First-principles data

We ran r2SCAN+U on LaNiO2 (No. 123) and found that its absorptance averaged over the solar spectrum in the opaque limit is 78 %, its light transmittance τv of a 10 nm layer is 77 %, its width of the photon-energy range with hyperbolic dispersion is 0.00 eV and its average interband ε₂ between 800 and 2500 nm is 4.5.

When NaSbPo2 (No. 15) is calculated with r2SCAN+rVV10, the absorptance averaged over the solar spectrum in the opaque limit is 48 %, the light transmittance τv of a 10 nm layer is 17 %, the width of the photon-energy range with hyperbolic dispersion is 0.00 eV and the average interband ε₂ between 800 and 2500 nm is 12.

We ran r²SCAN on HfAuAl (No. 189) and found that its absorptance averaged over the solar spectrum in the opaque limit is 46 %, its light transmittance τv of a 10 nm layer is 21 %, its width of the photon-energy range with hyperbolic dispersion is 0.00 eV and its average interband ε₂ between 800 and 2500 nm is 32.

When half-Heusler ErAuPb is calculated with r²SCAN, the absorptance averaged over the solar spectrum in the opaque limit is 47 %, the light transmittance τv of a 10 nm layer is 15 % and the average interband ε₂ between 800 and 2500 nm is 14.